We ran r2SCAN on MgIn4Bi (space group No. 63) and found that its E_hull is 116 meV per atom, its E_coh per atom is 2.25 eV/atom, its total density of states (TDOS) at EF is 0.48 per eV per atom, its Sommerfeld constant without mass enhancement is 6.78 mJ/(mol K²), its ρ_calc is 7.08 g/cm^3 and its formation energy with SOC is 0.023 eV/atom.

When Hf4CuGa3 (space group No. 25) is calculated with r2SCAN, the E_hull is 47 meV per atom, the E_coh per atom is 5.19 eV/atom, the total density of states (TDOS) at EF is 0.69 per eV per atom, the Sommerfeld constant without mass enhancement is 13.04 mJ/(mol K²), the ρ_calc is 11.28 g/cm^3 and the formation energy with SOC is -0.461 eV/atom.

We ran r²SCAN+rVV10 on V2CS2 (space group No. 164) and found that its E_hull is 184 meV per atom, its E_coh per atom is 5.63 eV/atom, its total density of states (TDOS) at EF is 0.31 per eV per atom, its Sommerfeld constant without mass enhancement is 3.60 mJ/(mol K²) and its ρ_calc is 4.36 g/cm^3.

When Y2Cu2Ga3 (space group C2/m) is calculated with r2SCAN, the E_hull is 75 meV per atom, the E_coh per atom is 4.02 eV/atom, the total density of states (TDOS) at EF is 0.39 per eV per atom, the Sommerfeld constant without mass enhancement is 6.51 mJ/(mol K²) and the ρ_calc is 6.73 g/cm^3.